[r²SCAN+rVV10 with HSE06 band edges] Mg2Cd3TeS4 in I-4m2, interstitial H, in the growth that favours it most: formation energy with Fermi level at valence band top (charge +1) = 0.81 eV, formation energy with Fermi level at valence band top (charge -1) = 2.97 eV
[HSE06] Cr5(PO4)4 in P-1: calculated band gap = 2.80 eV
[r2SCAN] In2Ga3BP6 in Pmm2 (remark: without LO-TO splitting): highest zone-center phonon frequency = 617 cm-1
[r2SCAN] CoRhSe4 in P21/c: resistivity times mean free path along worst axis = 66.2 ×10⁻¹⁶ Ω m², spin polarisation of current = 50 %
[r2SCAN] BaCa2Ga in Cmcm: volume = 37.8 Å³/atom
[HSE06 with spin–orbit coupling] Ag2SnTe2Se in Cmc21, conduction-band electrons: highest power factor over relaxation time (300 K) = 3.9 ×10¹⁰ W/(m K² s), highest power factor over relaxation time (600 K) = 9.8 ×10¹⁰ W/(m K² s), highest power factor over relaxation time (900 K) = 12 ×10¹⁰ W/(m K² s)
[HSE06 with spin–orbit coupling] BaSr2AlO4F in I4/mcm, conduction-band electrons: Seebeck coefficient at 900 K (doping 1e+18 per cm³) = -678 μV/K, Seebeck coefficient at 900 K (doping 1e+19 per cm³) = -481 μV/K, Seebeck coefficient at 900 K (doping 1e+20 per cm³) = -290 μV/K, Seebeck coefficient at 900 K (doping 1e+21 per cm³) = -119 μV/K
[LDA] VWFe2 in P4/mmm, (110) surface, 5.8 Å film: net magnetic moment = 0.07 μB/atom
[r²SCAN+rVV10] IrBr2Cl2 in P2/m: net magnetic moment = 0.00 μB/atom
[HSE06] tungsten carbide WC in Fm-3m, using the TiC cell parameters: calculated band gap = 0.00 eV; vs experiment: unstrained WC (cubic, Fm-3m): band gap 0 eV (a metal, no gap)
[HSE06] Mg2NiO3 in P-3m1: electronic permittivity = 3.49, refractive index = 1.87, birefringence = 0.032, reflectance below the gap = 0.091, electronic polarisability = 6.00 Å³ per formula unit
[r2SCAN] barium copper magnesium fluoride BaCuMgF7 in P21/c: distance to the next valence band of its spin = 0.00 eV
[PBEsol] CaNiBN in P4/nmm: net magnetic moment = 0.00 μB/atom
[r²SCAN+U] barium chromium fluoride BaCrF5 in C2/c: distance to the next valence band of its spin = 0.12 eV
[r2SCAN] zirconium silicide Zr10Si7 in P-31m: shear modulus = 83.5 GPa, Young's modulus = 207 GPa, Poisson ratio = 0.24, density = 5.72 g/cm³, hydrostatic bulk modulus = 134 GPa, universal anisotropy index = 0.19
[rVV10] TiPtSSe3 in Pm, (100) in-plane biaxial strain of +0.75%: lowest optical phonon at the zone centre (negative if imaginary) = 84.41 cm⁻¹
[r2SCAN] In0.25Ga0.75As on (001) GaAs with P substitution for As at the interface, 0.78×10¹⁴ atoms/cm²: segregation energy (from the interior of GaAs) = -0.01 eV, segregation energy (from the interior of In0.25Ga0.75As) = 0.00 eV, shift of the band offsets (In0.25Ga0.75As less GaAs) = 0.00 eV
[rev-vdW-DF2] RhSeI in P21/m, 2D sheet, 2L: cleavage energy = 0.28 J/m2
[HSE06] intermetallic Mg4AgAl in I422 (remark: without LO-TO splitting): highest zone-center phonon frequency = 318 cm-1
[r2SCAN] intermetallic Ba3Ag2Au4 in C2/m: absorption of a small sphere in water (400 to 700 nm) = 28 μm²/μm³, absorption of a small sphere in water (700 to 1350 nm) = 9.4 μm²/μm³
[r²SCAN+rVV10 shifted to the HSE06 gap] cesium strontium plutonium bromide CsSrPuBr6 in P-31c: refractive index at long wavelengths = 1.63, electronic permittivity = 2.65, refractive index at 589 nm = 1.65, birefringence at long wavelengths = 0.011, birefringence at 589 nm = 0.012, Abbe number = 46
[r²SCAN+rVV10] barium selenide BaSe3 in P-421m (remark: without LO-TO splitting): highest zone-center phonon frequency = 253 cm-1
[r²SCAN with spin–orbit coupling] BaSrMgAsP in Cmc21: valence spin splitting = 0.00 meV, valence spin splitting coefficient α = 0.09 eV Å, conduction spin splitting = 0.00 meV
[r2SCAN] ScOF in P21/c, calculated at 300 K: cubic forces at classical thermal displacements percent of harmonic = 16, four phonon percent of heat carrying phonons scattering = 6, tunnelling percent of conductivity = 9
[HSE06] barium strontium indium nitride BaSrIn2N2 in Imma: volume = 22.4 Å³/atom
[r²SCAN+rVV10] cesium silver lanthanum bromide CsAg2LaBr6 in C2/m: band centre from the valence band top (filled shells, La 4f) = -1.46 eV, electrons per atom (filled shells, Br 4p) = 5.5, band centre from the valence band top (filled shells, Br 4p) = -2.12 eV
[r²SCAN+rVV10] a-La19.8Hf16.8O63.4 (remark: a learned potential made the glass): density = 7.44 g/cm³
[r²SCAN with spin–orbit coupling] Sn(SO3)2 in P21/c, conduction-band electrons: Seebeck coefficient at 900 K (doping 1e+18 per cm³) = -689 μV/K, Seebeck coefficient at 900 K (doping 1e+19 per cm³) = -491 μV/K, Seebeck coefficient at 900 K (doping 1e+20 per cm³) = -296 μV/K, Seebeck coefficient at 900 K (doping 1e+21 per cm³) = -119 μV/K
[r2SCAN] intermetallic Mg8PdIn2 in Immm: mean Bader basin volume (Mg) = 8.5 Å³, mean Bader basin volume (Pd) = 58.5 Å³, mean Bader basin volume (In) = 54.5 Å³
[r²SCAN0] barium neodymium zinc oxide BaNd2ZnO5 in I4/mcm (remark: 4f levels left out): calculated least direct gap = 5.83 eV
[SCAN+rVV10] intermetallic HfZrAuAg in P4mm: density of states within about 0.2 eV of the Fermi level = 0.501 states/eV per atom, mean Fermi velocity = 4.740 10⁵ m/s
[r²SCAN+rVV10 with HSE06 band edges] Y2MoO6(100) [C2/c] with a Fe4N(100) [Pm-3m] overlayer (remark: this method failed a lab check: a barrier's change between two metals on one substrate): electron barrier = 0.44 eV, hole barrier = 2.90 eV